With r2SCAN+U, we obtain for the (10-14) surface of La3Mn2Sb3O14 (R-3m) (ending in half a plane of O over 2 O and LaMn2Sb, from the bulk band edges) a CBM depth below vacuum of 3.35 eV.
With r²SCAN, we obtain for Pd4Sc5Si6(011) (Immm, No. 71) (terminated by Pd over Si) a work function Φ of 4.31 eV.
With r2SCAN with HSE06 band edges, we obtain for a ZrVSi/SiGe(110) Schottky contact (remark: this method failed its lab check) a Schottky barrier height for electrons of 0.58 eV and a Schottky barrier height for holes of 0.45 eV.
Calculations on a sulfur-site vacancy in AuGaS2 (Cc, No. 9) (site 4a at 0.26 0.17 0.77) with r2SCAN with HSE06 band edges (remark: further charges may be stable) yield a (0/-1) CTL above the VBM of 1.48 eV and a (0/-1) CTL below the CBM of 0.66 eV.
With r2SCAN+rVV10, we obtain for BrNpSe (Pmmn, No. 59) a m*h,b of 1.0 m_0.
With r²SCAN, we obtain for IrO6SiSr (P312, No. 149) a distance to the convex hull of 76 meV atom⁻¹, a crystal binding energy relative to isolated atoms of 5.46 eV atom⁻¹, a volumetric mass density of 5.85 g cm⁻³ and a DFT+SOC formation energy of -2.070 eV atom⁻¹.
With GGA-PBEsol, we obtain for ordered Si0.25Ge0.75SSe (P1, No. 1) an average high-frequency dielectric constant of 6.870 and an orientationally averaged refractive index in the long-wavelength limit of 2.621.
With r²SCAN, we obtain for Al3CuNi2Sc3 (P-62m, No. 189) (remark: metallic, and in good metals electrons carry most of the heat) a Pugh ratio (K/G) of 2.00, a P-wave velocity VP of 6.42 km/s, a transverse sound velocity of 3.52 km/s, a mean sound velocity vm of 3.92 km/s, a θ_Debye of 464 K and a κ_min of 1.2 W m⁻¹ K⁻¹.
Calculations on Hf2VAl3 (R-3m) with r2SCAN+SOC yield a V orbital magnetic moment (spin quantization axis along c) of -0.102 Bohr magnetons and a m_orb(V) for M ∥ a of -0.064 Bohr magnetons.
With HSE, we obtain for OZn (P6_3/mmc, No. 194) a theoretical electronic band gap of 2.60 eV. When OZn (phase not stated) is measured, the band gap is 3.37 eV (bulk literature value).
With r2SCAN with HSE06 band edges, we obtain for an aluminum atom occupying a zirconium lattice site in baddeleyite (O2Zr) (remark: further charges may be stable) a no. of unpaired electrons for defect charge +2 of 1, a no. of unpaired electrons for defect charge 0 of 1 and a no. of unpaired electrons for defect charge -1 of 0.00.
With r²SCAN, we obtain for In3LaNi2 (P6/mmm, No. 191) an interband part of Im ε(ω) at a photon energy of 3 eV of 13 and an interband part of Im ε(ω) at a photon energy of 5 eV of 8.9.